{"compound": "CuAu-ordered Ga2PAs", "space_group": "P-4m2", "method": "PBEsol", "lowest optical phonon at the zone centre (negative if imaginary) [cm⁻¹]": 84.57, "mean linear thermal expansion coefficient at 300 K [10⁻⁶/K]": 5.469, "thermal expansion coefficient across the c axis at 300 K [10⁻⁶/K]": 5.396, "thermal expansion coefficient along the c axis at 300 K [10⁻⁶/K]": 5.615, "mean Grüneisen parameter at 300 K": 0.720, "heat capacity at constant pressure at 300 K [J/(mol K)]": 90.56, "expt.": "GaP0.5As0.5 (alloy, F-43m): linear thermal expansion coefficient 5.91 10⁻⁶/K (lattice constant measurements)"}
{"compound": "LiH", "space_group": "Fm-3m", "method": "PBE", "remark": "doubtful", "mean linear thermal expansion coefficient at 300 K [10⁻⁶/K]": 30.30, "mean Grüneisen parameter at 300 K": 1.162, "heat capacity at constant pressure at 300 K [J/(mol K)]": 28.24, "entropy at 298.15 K [J/(mol K)]": 19.030, "expt.": "linear thermal expansion coefficient 47.5 10⁻⁶/K (polycrystal, 300 to 644 K, mean, pressed rods, dilatometry), heat capacity 27.9 J/(mol K) (298.15 K), standard entropy 20.01 J/(mol K) (298 K)"}
{"compound": "tetragonal CuAlTe2 (copper aluminum ditelluride)", "space_group": "I-42d", "method": "PBEsol", "lowest optical phonon at the zone centre (negative if imaginary) [cm⁻¹]": 54.88, "mean linear thermal expansion coefficient at 300 K [10⁻⁶/K]": 6.878, "mean Grüneisen parameter at 300 K": 0.825, "heat capacity at constant pressure at 300 K [J/(mol K)]": 94.20, "entropy at 298.15 K [J/(mol K)]": 150.52, "expt.": "linear thermal expansion coefficient 9.13 10⁻⁶/K (chalcopyrite, powder, 298 K, average over directions, (2a+c)/3, X-ray diffraction)"}
{"compound": "trigonal CeAlSi2", "space_group": "P-3m1", "method": "PBEsol, quasi-harmonic to first order, at constant pressure", "heat capacity at constant pressure at 300 K by PBEsol [J/(mol K)]": 93.6}
{"compound": "dolomite-type barium titanium borate (BaTi(BO3)2)", "method": "a learned potential, harmonic, at constant volume, on a structure that the potential relaxed and DFT didn't", "harmonic heat capacity at 298 K by a learned potential [J/(mol K)]": 160}
{"compound": "CsCl-type YTl", "space_group": "Pm-3m", "method": "r2SCAN, harmonic", "ratio of the lowest phonon gap's upper edge to its lower (1 if there is no gap) by r2SCAN": 1, "zero-point energy by r2SCAN [meV per atom]": 16.1, "vibrational entropy at 298 K by r2SCAN [J/(mol K)]": 100.0}
{"compound": "cubic GeC7", "space_group": "P-43m", "method": "PET-OMAD-S (machine-learned potential)", "mean linear thermal expansion coefficient at 300 K [10⁻⁶/K]": 2.536, "mean Grüneisen parameter at 300 K": 1.016, "heat capacity at constant pressure at 300 K [J/(mol K)]": 82.64, "entropy at 298.15 K [J/(mol K)]": 45.288}
{"compound": "KLiI2O6", "space_group": "R3", "system": "element: K", "method": "a learned potential, harmonic, at constant volume, on a structure that the potential relaxed and DFT didn't", "harmonic heat capacity at 298 K by a learned potential [J/(mol K)]": 199}